Within r2SCAN, K2AgAuF6 (I4/mmm) is found to have a density-of-states mass of conduction electrons of 3.6 mₑ, an effective density of states in the conduction band at room temperature of 1.7e+20 cm^-3, an energy separation to the next conduction band of 3.08 eV, a hole mass of 1.1 mₑ, a m*_DOS,h of 3.3 mₑ and a VB effective density of states at room temperature of 1.5e+20 cm^-3.
Be1 Se2 Zn1 (Pmn21) was studied in r2SCAN, where its density-of-states mass of conduction electrons equals 0.22 mₑ, its effective density of states in the conduction band at room temperature equals 2.5e+18 cm^-3, its energy separation to the next conduction band equals 0.18 eV, its hole mass equals 0.59 mₑ, its m*_DOS,h equals 0.89 mₑ and its VB effective density of states at room temperature equals 2.1e+19 cm^-3.
Within r2SCAN+rVV10, NaLaSeS (R3m) is found to have a density-of-states mass of conduction electrons of 1.5 mₑ, an effective density of states in the conduction band at room temperature of 4.8e+19 cm^-3, an energy separation to the next conduction band of 1.11 eV, a hole mass of 1.7 mₑ, a m*_DOS,h of 4.9 mₑ and a VB effective density of states at room temperature of 2.7e+20 cm^-3.
Within r2SCAN+U, Cr2 Na1 O8 Th1 (I-4m2) is found to have a density-of-states mass of conduction electrons of 9.9 mₑ, an effective density of states in the conduction band at room temperature of 7.8e+20 cm^-3, an energy of the next same-spin conduction band above the lowest conduction band of 0.06 eV, a hole mass of 9.0 mₑ, a m*_DOS,h of 7.3 mₑ and a VB effective density of states at room temperature of 4.9e+20 cm^-3.
Bi1 Na4 Np3 S8 (R-3m) was studied in r2SCAN, where its density-of-states mass of conduction electrons equals 1.0 mₑ, its effective density of states in the conduction band at room temperature equals 2.7e+19 cm^-3, its energy of the next same-spin conduction band above the lowest conduction band equals 0.00 eV, its spin splitting between the conduction band edges equals 0.13 eV, its hole mass equals 1.8 mₑ and its m*_DOS,h equals 4.4 mₑ.
Within r2SCAN+U, Co1 Fe1 La1 O6 Sr1 (Cm) is found to have a density-of-states mass of conduction electrons of 0.78 mₑ, an effective density of states in the conduction band at room temperature of 1.7e+19 cm^-3, an energy of the next same-spin conduction band above the lowest conduction band of 1.89 eV, a spin splitting between the conduction band edges of 0.74 eV, a hole mass of 0.47 mₑ and a m*_DOS,h of 1.7 mₑ.
Within r2SCAN, K3TeO3F3 (R3) is found to have a density-of-states mass of conduction electrons of 0.78 mₑ, an effective density of states in the conduction band at room temperature of 1.7e+19 cm^-3, an energy separation to the next conduction band of 3.24 eV, a hole mass of 50 mₑ, a m*_DOS,h of 39 mₑ and a VB effective density of states at room temperature of 6.2e+21 cm^-3.
(H3O)Al(H5O2)F5·2H2O (Pc) was studied in r2SCAN+rVV10, where its density-of-states mass of conduction electrons equals 0.54 mₑ, its effective density of states in the conduction band at room temperature equals 9.9e+18 cm^-3, its energy separation to the next conduction band equals 0.87 eV, its hole mass equals 7.2 mₑ, its m*_DOS,h equals 10 mₑ and its VB effective density of states at room temperature equals 8e+20 cm^-3.